First-principles data

We ran r2SCAN on tetragonal cesium potassium manganese hydride (CsK₂MnH₆) (I4/mmm) and found that its magnetic moment is 0.0 μ_B/atom.

When TcIr3 (P63/mmc) is calculated with r2SCAN, the magnetic moment is 0.0 μ_B/atom.

When tetragonal sodium beryllium arsenide (NaBeAs) (P4/nmm) is calculated with HSE06, the magnetic moment is 0.0 μ_B/atom.

We ran r2SCAN on orthorhombic As1 Li1 Se2 (Pnma) and found that its magnetic moment is 0.0 μ_B/atom.

We ran PBEsol on CsPbClF2 (P3m1) and found that its magnetic moment is 0.0 μ_B/atom.

We ran PBEsol on orthorhombic iron palladium selenide (FePd₂Se₂) (Ibam) and found that its magnetic moment is 0.0 μ_B/atom.

We ran r2SCAN+rVV10 on monoclinic intermetallic CsPd₂Bi₂ (C2/m) and found that its magnetic moment is 0.0 μ_B/atom.

We ran r2SCAN on trigonal barium nickel carbide (Ba₂NiC₂) (P-3m1) and found that its magnetic moment is 0.2 μ_B/atom.

When cubic strontium calcium sulfide (SrCa₃S₄) (Pm-3m) is calculated with HSEsol, the magnetic moment is 0.0 μ_B/atom.

When orthorhombic lithium scandium titanium oxide (LiScTiO₄) (Imma) is calculated with r2SCAN, the magnetic moment is 0.0 μ_B/atom.

We ran r2SCAN+rVV10 on MgGa2Br8 (P-3m1) and found that its magnetic moment is 0.0 μ_B/atom.

We ran r2SCAN+rVV10 on rhombohedral tin iodide (SnI₃) (R-3) and found that its magnetic moment is 0.0 μ_B/atom.

When Ir5Zn2GeB2 (Pmmm) is calculated with r2SCAN, the magnetic moment is 0.0 μ_B/atom.

We ran r2SCAN+rVV10 on AgMnSe2 (I-42d) and found that its magnetic moment is 1.0 μ_B/atom.

When rhombohedral palladium monotelluride (PdTe) (R-3m) is calculated with vdW-DF-cx, the magnetic moment is 0.0 μ_B/atom.

When tetragonal erbium(III) phosphate is calculated with r2SCAN (remark: 4f moments left out), the magnetic moment is 0.0 μ_B/atom.

We ran optB88-vdW on tetragonal barium zirconium ruthenium oxide (Ba₂ZrRuO₆) (I4/mmm) (same cell size and shape as Sr₂ZrRuO₆) and found that its magnetic moment is 0.2 μ_B/atom.

When trigonal Ge4 O9 Sr1 (P321) is calculated with HSE06, the magnetic moment is 0.0 μ_B/atom.

When monoclinic dicesium uranyl tetrabromide (Cs₂UO₂Br₄) (C2/m) is calculated with r2SCAN, the magnetic moment is 0.0 μ_B/atom.

When FeB-type YPt is calculated with r2SCAN, the magnetic moment is 0.0 μ_B/atom.

We ran r2SCAN on trigonal thallium manganese scandium selenide (TlMn₂ScSe₄) (P-3m1) and found that its magnetic moment is 0.0 μ_B/atom.

When tetragonal titanium platinum oxide (Ti₃PtO) (I4/mcm) is calculated with r2SCAN, the magnetic moment is 0.2 μ_B/atom.

When monoclinic cesium lithium vanadium sulfide (Cs₃LiVS₅) (C2/m) is calculated with PBE, the magnetic moment is 0.0 μ_B/atom.

We ran HSE06+D3 on rhombohedral O6 Te1 U1 (R-3) and found that its magnetic moment is 0.0 μ_B/atom.

When rhombohedral C2 Ca1 N2 Ni1 (R-3m) is calculated with r2SCAN, the magnetic moment is 0.0 μ_B/atom.

When orthorhombic niobium beryllium silicide (Nb₂Be₂Si) (Fdd2) is calculated with r2SCAN, the magnetic moment is 0.0 μ_B/atom.

We ran PBE on orthorhombic intermetallic EuCo₂Ga₃ (Cmcm) and found that its magnetic moment is 0.0 μ_B/atom.

We ran HSE06 on tetragonal B4 O8 Ti1 (I4₁/a) and found that its magnetic moment is 0.0 μ_B/atom.

We ran r2SCAN on tetragonal iron gallium germanide (Fe₂GaGe) (I4/mmm) and found that its magnetic moment is 1.3 μ_B/atom.

We ran r2SCAN+rVV10 on Mo5O14Cl2 (Pc) and found that its magnetic moment is 0.0 μ_B/atom.

We ran r2SCAN+D4 on trigonal polonium(IV) oxide (PoO₂) (P-3m1) and found that its magnetic moment is 0.0 μ_B/atom.

When hübnerite (manganese tungsten oxide) is calculated with r2SCAN+U+rVV10, the magnetic moment is 0.0 μ_B/atom.